DFT results

1. BaAlON [Cmce]: r2SCAN+rVV10 energy of formation -2.19 eV per atom
2. Co$_2$GeNi$_2$Ti [P4mm, no. 99]: DFT (LDA) (remark: doubtful: it includes the strain energy of another functional's geometry) energy of formation -0.20 eV per atom
3. InNiSc$_2$ [P4/mmm, no. 123]: DFT-PBEsol energy of formation -0.51 eV per atom
4. ordered ZnTe$_{0.25}$S$_{0.75}$ [Pm, no. 6]: OFR2 (remark: doubtful: it includes the strain energy of another functional's geometry) energy of formation -0.70 eV per atom
5. CSe$_2$TaV [P3m1, no. 156]: rVV10 energy of formation -0.66 eV per atom
6. ordered In$_{0.8}$Ga$_{0.2}$As [Imm2, no. 44]: rev-vdW-DF2 (remark: doubtful: it includes the strain energy of another functional's geometry) energy of formation -0.20 eV per atom
7. Tl-2212 (Ba$_2$CaCu$_2$O$_8$Tl$_2$): DFT-PBEsol energy of formation -1.58 eV per atom
8. Ag$_6$Ca$_5$Mg [Immm, no. 71]: DFT-r2SCAN energy of formation -0.25 eV per atom
9. Al$_2$Cu$_2$Se$_3$Te [C2, no. 5]: DFT-r2SCAN energy of formation -0.66 eV per atom
10. Bi$_3$S$_2$Te [P$\bar{3}$m1, no. 164]: r2SCAN+D4 energy of formation -0.30 eV per atom
11. GeIr$_2$Zn [Fm$\bar{3}$m, no. 225]: DFT-HSE06 (remark: doubtful: it includes the strain energy of another functional's geometry) energy of formation -0.33 eV per atom
12. Ac$_2$Te$_6$Tl$_3$Y [C2/m, no. 12]: PET-MAD-S 1.6 (machine-learned potential) energy of formation -1.27 eV per atom
13. Au$_3$Br$_6$CsK$_2$ [C2/m, no. 12]: DFT (LDA) (remark: doubtful: it includes the strain energy of another functional's geometry) energy of formation -1.00 eV per atom
14. Gd$_4$O$_7$Pd [C2/m, no. 12]: DFT-r2SCAN (remark: doubtful: it includes the strain energy of another functional's geometry) energy of formation -3.21 eV per atom
15. AsBiSc$_3$ [Pnma, no. 62]: DFT-r2SCAN energy of formation -0.99 eV per atom
16. O$_4$Pb$_3$ [Pbam, no. 55]: TPSS (remark: doubtful: it includes the strain energy of another functional's geometry) energy of formation -1.09 eV per atom [experiment: O4Pb3 (P42/mbc): formation enthalpy = -718 kJ/mol (298 K)]